Crystal	Space group	Theory	Result
Au2BiScSe4	Amm2	DFT (PBEsol)	cell volume (16 atoms) 422.8 Å³
BaPd2Sn2	P4/nmm	r2SCAN+D3(BJ)-ATM	cell volume (10 atoms) 241.8 Å³; volume per atom 24.18 Å³